Task: estimate the r²SCAN with HSE06 band edges result for Ag vacancy in Ag2MgSnS4 (space group I-4) (site 2c at 0 0.5 0.25) (remark: further charges may be stable).
Answer: E(0/-) - E<sub>VBM</sub> 0.20 eV and E<sub>CBM</sub> - E(0/-) 1.73 eV

Task: estimate the r²SCAN+rVV10 result for Ti(0001) on top of ZnWO<sub>4</sub>(010) (remark: this method failed its lab check).
Answer: reversible work per unit area to separate the interface into two free surfaces 3.35 J/m^2, work of adhesion (limited to the metal's work of cohesion) 3.35 J/m^2 and contact angle θ 67 degrees

Q: What does r2SCAN give for ZrRhIn5 (space group P4/mmm)?
A: The optical reflectivity R at 450 nm is 53 %, the optical reflectivity R at 550 nm is 52 %, the optical reflectivity R at 633 nm is 52 % and the optical reflectivity R at 650 nm is 52 %.

Task: estimate the r²SCAN + SOC result for BiInS<sub>2</sub> (space group C2/m) (remark: The undoped crystal's own electrons and holes change the coefficient by 10 μV/K or more up to 10²⁰ per cm³ at 300 K, up to 10²⁰ at 600 K and up to 10²⁰ at 900 K, and the second set's often at heavier doping and lower temperature too. Those values hang on the overlap, and on giving electrons and holes the same relaxation time. r2SCAN can close a real gap. HSE06 gives these bands no gap).
Answer: Seebeck coefficient along the maximum-conductivity direction at zero doping and T = 300 K 38 μV K⁻¹, Seebeck coefficient along the maximum-conductivity direction at zero doping and T = 600 K 63 μV K⁻¹, Seebeck coefficient along the maximum-conductivity direction at zero doping and T = 900 K 69 μV K⁻¹, thermoelectric power of the undoped crystal along its second-best conducting axis at 300 K -29 μV K⁻¹, thermoelectric power of the undoped crystal along its second-best conducting axis at 600 K -57 μV K⁻¹ and thermoelectric power of the undoped crystal along its second-best conducting axis at 900 K -82 μV K⁻¹

Q: What does r2SCAN give for HfN<sub>5</sub>SrY<sub>3</sub> (space group P4/nmm)?
A: The calculated E<sub>g</sub>^dir is 0.21 eV.

Q: What does r²SCAN+rVV10 give for a-Zn–Ge–Ga–O (19.9 at.% Zn, 12.4 at.% Ge, 9.1 at.% Ga and 58.5 at.% O) (remark: a learned potential made the glass; this method failed its lab check; its conductivities tend to be low)?
A: The Allen-Feldman thermal conductivity at 300 K is 0.720 W/(m·K) and the D<sub>th</sub> at 300 K is 0.289 mm²/s.

Q: What does r2SCAN give for CaInRh (space group Pnma)?
A: The average linear coefficient of thermal expansion (CTE) at 100 K is 9.4 ppm/K, the average linear coefficient of thermal expansion (CTE) at 200 K is 12.0 ppm/K, the average linear coefficient of thermal expansion (CTE) at 300 K is 12.6 ppm/K, the average linear coefficient of thermal expansion (CTE) at 400 K is 12.9 ppm/K, the average linear coefficient of thermal expansion (CTE) at 500 K is 13.0 ppm/K and the average linear coefficient of thermal expansion (CTE) at 700 K is 13.1 ppm/K.

Q: What does DD-r²SCANH give for Hf<sub>2</sub>N<sub>2</sub>O (space group I4/mmm)?
A: The calculated E<sub>g</sub>^dir is 4.086 eV.

Q: What does r2SCAN give for Ga<sub>6</sub>LaMg (space group Pmm2) (remark: elastically unstable)?
A: The mass density is 6.03 g/cc.

Task: estimate the r²SCAN+rVV10 result for orthorhombic diantimony triselenide (space group Pnma).
Answer: elastic tensor component C<sub>11</sub> 22.7 GPa, elastic tensor component C<sub>12</sub> 15.5 GPa, elastic tensor component C<sub>13</sub> 10.1 GPa, elastic tensor component C<sub>22</sub> 83.2 GPa, elastic tensor component C<sub>23</sub> 18.8 GPa and elastic tensor component C<sub>33</sub> 24.4 GPa

Task: estimate the r2SCAN result for Ti substituting for Te in a-TeO<sub>2</sub> (⟨…⟩ over sites) (remark: the same calculation in HSE06 failed its lab check; a learned potential made the glass).
Answer: E(+/0) - E<sub>VBM</sub> 0.34 eV, E(0/-) - E<sub>VBM</sub> 2.49 eV, E(-/2-) - E<sub>VBM</sub> 1.74 eV and E(0/2-) - E<sub>VBM</sub> 2.12 eV

Q: What does PBEsol give for V5Pd (space group Cmmm) (on the lattice of Nb5Pd) (remark: without LO-TO splitting)?
A: The highest Γ-point phonon frequency is 199 1/cm.

Task: estimate the r2SCAN result for the (11-20) face of In<sub>4</sub>Pt<sub>4</sub>Y (space group P6<sub>3</sub>/mmc).
Answer: surface energy 1.14 J/m^2

Q: What does r²SCAN+rVV10 give for CrP<sub>2</sub>S<sub>7</sub> (space group C2) (T/K = 300)?
A: The 50% quantile of the κ<sub>L</sub>-weighted phonon frequency distribution is 45 1/cm and the 90% quantile of the κ<sub>L</sub>-weighted phonon frequency distribution is 218 1/cm.

Q: What does r2SCAN give for BaCa<sub>4</sub>Pd<sub>2</sub> (space group Ima2)?
A: The Drude plasma frequency is 2.00 eV, the root-mean-square Fermi velocity is 2.82 ×10⁵ m/s, the resistivity–mean free path product (ρλ) is 38.1 ×10⁻¹⁶ Ω m², the plasma frequency along the direction where it is lowest is 1.52 eV, the ω<sub>p</sub>,max is 2.43 eV and the figure of merit ρλ along the optimal transport axis is 28.3 ×10⁻¹⁶ Ω m².

Q: What does r²SCAN + SOC give for electrons in ZnSb2F12 (space group P-1)?
A: The 600 K Seebeck coefficient when doped to 1e+18 carriers per cubic centimeter is -534 μV K⁻¹, the 600 K Seebeck coefficient when doped to 1e+19 carriers per cubic centimeter is -337 μV K⁻¹, the 600 K Seebeck coefficient when doped to 1e+20 carriers per cubic centimeter is -155 μV K⁻¹ and the 600 K Seebeck coefficient when doped to 1e+21 carriers per cubic centimeter is -39 μV K⁻¹.

Q: What does WC give for CoCuBi (space group F-43m)?
A: The lowest ω<sub>opt</sub>(Γ) (< 0 if imaginary) is 127.6 1/cm.

Q: What does r2SCAN give for Ga<sub>3</sub>La<sub>3</sub>NiSn<sub>2</sub> (space group P-62m)?
A: The ε<sub>2</sub>^inter(3 eV) is 16 and the ε<sub>2</sub>^inter(5 eV) is 6.9.

Task: estimate the r2SCAN result for CoNdSi<sub>2</sub> (space group Cmcm).
Answer: G 67.0 GPa, E-modulus 171 GPa, negative ratio of transverse to axial strain 0.27, mass density 6.29 g/cc, bulk modulus B 125 GPa and Ranganathan–Ostoja-Starzewski anisotropy index 0.17

Q: What does r²SCAN+rVV10 give for NiTe<sub>4</sub>Ti (space group P2/m)?
A: The mass density is 7.00 g/cc, the energy above the convex hull of competing phases is 110 meV atom⁻¹, the cohesive energy is 3.74 eV/atom and the electronic DOS g(E<sub>F</sub>) is 0.44 per eV per atom.

Q: What does PBEsol give for Al<sub>3</sub>AsGa<sub>2</sub>P<sub>4</sub> (space group Imm2) (at 8 GPa)?
A: The volume per atom is 19.2 Å³ per atom.

Q: What does HSE06 give for BaCdCu (space group P-6m2)?
A: The K<sub>0</sub> is 28 GPa.

Task: estimate the r2SCAN result for Na2PtCuAl4Ge2 (space group I4/mmm).
Answer: fully quasi-harmonic mean linear thermal expansivity at T = 300 K computed with r2SCAN 21.5 ppm/K and proportion of the positive part of the thermal expansion coefficient α at 300 K cancelled by phonons with Grüneisen parameter γ < 0, from the r2SCAN functional 0.00 %

Q: What does r²SCAN shifted to the HSE06 gap give for neodymium(III) iodate (space group P2<sub>1</sub>/c) (remark: 4f levels left out)?
A: The photon energy hν at the 1 per micron onset of direct absorption is 4.94 eV, the calculated energy difference ΔE (absorption onset minus band gap) is 0.03 eV, the photon energy hν at the 10 per micron onset of direct absorption is 5.18 eV, the α<sub>direct</sub> at λ = 589 nm is 0.00 per μm and the theoretical maximum power conversion efficiency of a 0.5 μm thick solar cell from direct absorption is 0.0 %.

Task: estimate the r²SCAN+rVV10 shifted to the HSE06 gap result for La<sub>3</sub>ScSe<sub>6</sub> (space group Pnnm).
Answer: calculated energy difference ΔE (absorption onset minus band gap) 0.76 eV, photon energy hν at the 10 per micron onset of direct absorption 2.74 eV, α<sub>direct</sub> at λ = 589 nm 2.0 per μm and theoretical maximum power conversion efficiency of a 0.5 μm thick solar cell from direct absorption 14.0 %

Task: estimate the r2SCAN result for AuInO<sub>2</sub> (space group R-3m).
Answer: 1D u<sub>rms</sub>(Au) at 0 K 0.035 Å, 1D u<sub>rms</sub>(In) at 0 K 0.034 Å and 1D u<sub>rms</sub>(O) at 0 K 0.053 Å

Q: What does BEEF-vdW give for Ir<sub>2</sub>NiOsTa<sub>2</sub>Zn<sub>2</sub> (space group C222) (C222 ordered phase)?
A: The calculated E<sub>g</sub> is 0.00 eV.

Task: estimate the r²SCAN+rVV10 result for CsK2GaBi2 (space group Ibam).
Answer: volume per atom 42.0 Å³ per atom

Q: What does r2SCAN give for HfFeSb (space group F-43m)?
A: The unscreened free-carrier plasma energy ħω_p is 3.11 eV, the lowest-energy plasmon is 17.96 eV, the total solar absorptance of an opaque surface is 59 %, the visible light transmittance of a 10 nm film is 31 % and the mean ε2 over 800–2500 nm (interband only, no Drude term) is 6.4.

Q: What does PBE0 give for Si on Ga's site next to interstitial F in InGaZnO4 (space group P2/m) (an ordered alloy) (remark: Si_Ga–F_i(+2) can rearrange into a lower defect; Si_Ga–F_i can rearrange into a lower defect; the host may rearrange around Si_Ga–F_i(+2); F_i(+1) can rearrange into a lower defect; F_i can rearrange into a lower defect)?
A: The binding energy of the complex (isolated defects minus complex) for Si<sub>Ga</sub><sup>+</sup> + F<sub>i</sub><sup>+</sup> ⇌ (Si<sub>Ga</sub>-F<sub>i</sub>)<sup>2+</sup> is -0.27 eV.

Q: What does r2SCAN give for O<sub>2</sub>RbSm (space group R-3m)?
A: The ratio of bulk to shear moduli (K/G) is 1.75, the longitudinal acoustic velocity is 4.86 km s⁻¹, the speed of sound (transverse waves) is 2.77 km s⁻¹, the mean sound speed is 3.08 km s⁻¹, the Debye temperature (Θ<sub>D</sub>) is 349 K and the κ<sub>L</sub>,min is 0.84 W/(m·K).

Task: estimate the r2SCAN result for CaMgAgZn (space group F-43m).
Answer: mean net atomic charge of Ca from Bader analysis 1.32 e, mean net atomic charge of Mg from Bader analysis 1.39 e, mean net atomic charge of Ag from Bader analysis -1.50 e and mean net atomic charge of Zn from Bader analysis -1.22 e